First-principles data

According to r2SCAN+rVV10, CoNbTe2 [P21/c] has a unit cell volume (Z = 4) of 365.6 Å³.

According to PET-MAD-S 1.6 (machine-learned potential), PbGeSn4S4TeSe [Cm] has a unit cell volume of 1342 Å³, a number of atoms in the cell of 48 and a volume per atom of 27.96 Å³.

At the SevenNet-l3i5+D3(BJ) (machine-learned potential) level, Al2GaInO6 [C2/c] shows a unit cell volume of 472.0 Å³ and a number of formula units Z of 4.

At the r2SCAN+rVV10 level, KTcBr5 [C2/m] shows a unit cell volume of 415.4 Å³ and a number of formula units Z of 2.

At the r2SCAN level, InPd2Th [P6_3/mmc] shows a unit cell volume (Z = 2) of 171.5 Å³ and a volume per atom of 21.44 Å³.

According to HSEsol, WRb2Cl6 [I4/mmm] has a unit cell volume of 499.3 Å³ and a number of formula units Z of 2.

At the HSE06 level, ZnAg2GeTe4 [I-4] shows a unit cell volume of 492.5 Å³ and a number of formula units Z of 2.

According to r2SCAN, ThGe2 (thorium digermanide) [Cmcm] has a unit cell volume of 283.0 Å³ and a number of atoms in the cell of 12.

According to PBE, HfBaCl6 [R-3] has a unit cell volume (hexagonal axes) of 783.8 Å³ and a number of formula units Z of 3.

According to PBEsol, HgMgGe2P4 [I-4] has a unit cell volume of 351.7 Å³ and a number of formula units Z of 2.

At the PBEsol level, ScRbS2 [R3m] shows a unit cell volume (hexagonal axes) of 282.9 Å³, a number of formula units Z of 3 and a volume per atom of 23.57 Å³.

According to PBEsol, Al5Ag3Ba [Cmcm] has a unit cell volume (36 atoms) of 738.4 Å³ and a volume per atom of 20.51 Å³.